DFT results

Zn5In2Sn5N12 [Cm, monoclinic] | r2SCAN+rVV10 | cell volume (96 atoms): 1319 Å³ | volume per atom: 13.74 Å³
V5Mo [P4/mmm] | vdW-DF2 | cell volume: 86.99 Å³ | number of formula units Z: 1 | volume per atom: 14.50 Å³
YMnSn2 [Pbam] | DFT (r2SCAN) | cell volume: 1112 Å³ | number of atoms in the cell: 48 | volume per atom: 23.17 Å³
Fe7Al [Im-3m] | DFT (r2SCAN) | cell volume: 190.6 Å³ | number of formula units Z: 2 | volume per atom: 11.91 Å³
KLaTi2O6 [P4/mmm, tetragonal] | DFT (r2SCAN) | cell volume (10 atoms): 119.6 Å³
Li2ZnGa [F-43m] | DFT (r2SCAN) | cell volume (Z = 4): 227.7 Å³
Ba2FeTaO6 [P4/mmm, tetragonal] | r2SCAN+U | cell volume (10 atoms): 134.6 Å³
RbAlS2 [Ama2, orthorhombic] | DFT-PBEsol | cell volume: 495.3 Å³ | number of formula units Z: 4
HfPtSn2S8 [C2/m, monoclinic] | MACE-MPA-0 (machine-learned potential) | cell volume (Z = 2): 554.0 Å³
Mg2InO4 [P1, triclinic] | DFT (r2SCAN) | cell volume (Z = 9): 693.6 Å³ | volume per atom: 11.01 Å³
VRu2Zn [P4/mmm] | r2SCAN+SOC | cell volume (Z = 1): 53.19 Å³
ZrTa4C5 [C2/m, monoclinic] | DFT-PBEsol | cell volume: 224.8 Å³ | number of formula units Z: 2 | volume per atom: 11.24 Å³
MgSc2WTe6 [P-1, triclinic] | r2SCAN+rVV10 | cell volume: 2315 Å³ | number of formula units Z: 8 | volume per atom: 28.94 Å³
BaSrCrO4 [P2_1/m, monoclinic] | r2SCAN+rVV10 | cell volume: 232.0 Å³ | number of formula units Z: 2
Li3Mg5GeSb3 [R3m, rhombohedral] | DFT (r2SCAN) | cell volume (hexagonal axes, 36 atoms): 848.5 Å³
Li2MgPbSe3S [P1, triclinic] | DFT-PBEsol | cell volume (Z = 1): 200.6 Å³
CsAgF3 [I4/mcm, tetragonal] | DFT-PBEsol | cell volume: 345.6 Å³ | number of formula units Z: 4
ZnGeF6 [R-3, rhombohedral] | DFT (r2SCAN) | cell volume (hexagonal axes, Z = 3): 283.0 Å³
Sn4As3 [R-3m, rhombohedral] | MACE-MPA-0 (machine-learned potential) | cell volume (hexagonal axes, 21 atoms): 538.3 Å³
Na4CTe6O [P-62m, hexagonal] | PBE+D3 | cell volume: 348.0 Å³ | number of formula units Z: 1 | volume per atom: 29.00 Å³
AgCuAl4 [P4/mmm, tetragonal] | hybrid DFT (HSE06) | cell volume: 103.5 Å³ | number of atoms in the cell: 6 | volume per atom: 17.25 Å³
CoNiGa2 [P4/mmm, tetragonal] | hybrid DFT (HSE06) | cell volume (4 atoms): 48.98 Å³
Na2BaMgI6 [Pc, monoclinic] | DFT (r2SCAN) | cell volume (20 atoms): 752.2 Å³ | volume per atom: 37.61 Å³
Lu3ThSn2C2 [P3m1] | DFT-PBEsol | cell volume: 167.1 Å³ | number of atoms in the cell: 8
Be3MgTe4 [P-43m, cubic] | GFN1-xTB (tight binding) | cell volume: 180.4 Å³ | number of formula units Z: 1
GaAlO3 [P2/m] | DFT (r2SCAN) | cell volume (10 atoms): 139.8 Å³
Hf2Zn [I4/mmm] | PET-OMat-S (machine-learned potential) | cell volume (6 atoms): 118.5 Å³
Sc2In2YN5 [C2/m, monoclinic] | DFT-PBEsol | cell volume: 246.9 Å³ | number of atoms in the cell: 20
LuIn3 [Pm-3m, cubic] | DFT (r2SCAN) | cell volume: 95.11 Å³ | number of formula units Z: 1
GaAlN2 [P3m1, trigonal] | SevenNet-l3i5+D3(BJ) (machine-learned potential) | cell volume: 43.74 Å³ | number of formula units Z: 1
2-MnP4 [P-1] | revPBE | cell volume: 148.5 Å³ | number of formula units Z: 2
BaSrSnO4 [I4mm] | r2SCAN+rVV10 | cell volume (14 atoms): 216.9 Å³